First-principles data

| Formula | Space group | Theory | Cell volume per atom [Å3/atom] |
|---|---|---|---|
| Na$_2$PdF$_3$Cl | No. 38 | SevenNet-0 (machine-learned potential) | 16.0 |
| YbZn$_2$Sb$_2$ | No. 164 | r2SCAN+rVV10 | 24.6 |